We ran r2SCAN meta-GGA on the Pd-Tl compound Pd13Tl3 (Pmm2) and found that its formation energy from the elements is -0.15 eV atom⁻¹.

We ran r²SCAN+rVV10 shifted to the HSE06 gap on ScHCl2 (P6_3/mmc) and found that its refractive index at 589 nm (E ⊥ c) is 2.24 and its refractive index nc at 589 nm is 2.04.